Calculated properties

| crystal | symmetry | system | theory | result |
|---|---|---|---|---|
| GaAl2Te3 | C2/m | - | r2SCAN+rVV10 | electron effective mass m* (in-plane) 0.41 mₑ; n-type DOS effective mass 1.5 mₑ; CB effective density of states at 300 K 4.6e+19 cm⁻³; energy of the next conduction band above the lowest one 0.00 eV; hole effective mass 0.66 mₑ; in-plane hole mass 0.87 mₑ |
| TaMoO4 | I41md | - | r2SCAN+U | energy separation between the spin-up and spin-down valence band maxima 0.47 eV; absolute difference between majority- and minority-spin CBM energies 0.23 eV |
| chalcopyrite AGS | - | Co_Ga | DD-RSH-CAM | acceptor ionization energy (0/−) 0.15 eV; trap depth E_c − E_t (0/−) 2.64 eV |
| C15H6F4Hg2N2O | P21 | - | r2SCAN+rVV10 | average QTAIM charge of Hg 0.77 e; average QTAIM charge of C 0.31 e; average QTAIM charge of O -1.18 e; average QTAIM charge of N -1.38 e; average QTAIM charge of H 0.08 e; average QTAIM charge of F -0.68 e |